First-principles data

Task: estimate the r2SCAN-L result for SiO2 (P6322).
Answer: cell volume 186.5 Å³, number of formula units Z 4 and volume per atom 15.54 Å³

Task: estimate the bond-order (force field) result for cubic zinc telluride.
Answer: unit cell volume 219.1 Å³, number of atoms in the cell 8 and volume per atom 27.39 Å³

Q: What does r²SCAN give for ZrNbN2 (P4/mmm)?
A: The volume of the unit cell is 45.53 Å³ and the number of atoms in the cell is 4.

Q: What does r²SCAN give for YHfN₂ (R3̄m)?
A: The unit cell volume (hexagonal axes, 12 atoms) is 154.6 Å³.